Simulation summary

[DFT-r2SCAN] CaLa₂Cu₂Zn₂Si₄ [#71]: states at the Fermi level = 0.36 per eV per atom
[DFT-r2SCAN] In₇Ga₄ [#187]: states at the Fermi level = 0.40 per eV per atom
[r²SCAN+rVV10] Ca₂NiIr [#160]: states at the Fermi level = 0.90 per eV per atom
[DFT-r2SCAN] Ti2Zn5Si [Pbam]: states at the Fermi level = 0.37 per eV per atom
[DFT-r2SCAN] TiWCr₄ [#216]: states at the Fermi level = 0.88 per eV per atom
[DFT-r2SCAN] Sc6HfZr2 [C2/m]: states at the Fermi level = 1.16 per eV per atom
[DFT-r2SCAN] HfCo4Si2 [P42/mnm]: states at the Fermi level = 0.71 per eV per atom
[DFT-r2SCAN] SrScRh₂ [#123]: states at the Fermi level = 0.45 per eV per atom
[DFT-r2SCAN] Sc2MnPd [P4/mmm]: states at the Fermi level = 0.81 per eV per atom
[DFT-r2SCAN] SrPtZn₂ [#63]: states at the Fermi level = 0.47 per eV per atom
[r²SCAN+U] Sr2Mo2O5N [Pmmm]: states at the Fermi level = 0.20 per eV per atom
[DFT-r2SCAN] La6Ir4Pd [I-42m]: states at the Fermi level = 0.57 per eV per atom